DFT results

Formula  Space group  Theory  Remark  Result
NaMoO$_2$  R$\bar{3}$m  PET-OMAD-S (machine-learned potential)  -  unit cell volume (hexagonal axes) 122.6 Å³; number of formula units Z 3
Sr$_3$Ag$_3$Sn$_8$  C2/m  r²SCAN  -  unit cell volume 761.6 Å³; number of atoms in the cell 28; volume per atom 27.20 Å³
Ba$_2$ZrSnO$_6$  Fm$\bar{3}$m  GGA-PBEsol  -  unit cell volume 573.3 Å³; number of atoms in the cell 40
K$_2$NaLiSSe  Pmm2  r2SCAN+SOC  -  unit cell volume 151.9 Å³; number of formula units Z 1
rutile-type vanadium(II) fluoride  -  r2SCAN+rVV10  -  unit cell volume (Z = 2) 73.44 Å³
Si$_2$CGe  P3m1  GGA-PBEsol  -  unit cell volume (8 atoms) 120.5 Å³; volume per atom 15.07 Å³
TiTaGe$_2$Si$_2$  F222  PET-OMAD-S (machine-learned potential)  -  unit cell volume 356.0 Å³; number of atoms in the cell 24
Er$_2$MoO$_6$  P2/c  r²SCAN  -  unit cell volume (36 atoms) 433.1 Å³; volume per atom 12.03 Å³
BaMgAs  I4/mmm  GGA-PBE  -  unit cell volume 390.6 Å³; number of formula units Z 4
Ca2PbBiO6  R3  GGA-PBEsol  -  unit cell volume (hexagonal axes, Z = 3) 436.2 Å³
GaAl$_2$B$_2$As$_5$  R3m  PET-OMat-S (machine-learned potential)  -  unit cell volume (hexagonal axes) 589.6 Å³; number of formula units Z 3; volume per atom 19.65 Å³
PdPt$_3$Ge$_4$  Pm  PET-MAD-S 1.6 (machine-learned potential)  -  unit cell volume (8 atoms) 131.0 Å³
CsCl-type cesium auride  -  HSE06  -  unit cell volume 84.08 Å³; number of atoms in the cell 2
InGaO$_3$  R32  PET-OMat-S (machine-learned potential)  -  unit cell volume (hexagonal axes, Z = 6) 349.3 Å³
YSc2Al3N6  C2/m  GGA-PBEsol  doubtful  unit cell volume (Z = 2) 254.4 Å³; volume per atom 10.60 Å³
Pt$_3$Cu  P6$_3$/mmc  HSEsol+SOC  -  unit cell volume 112.5 Å³; number of atoms in the cell 8; volume per atom 14.07 Å³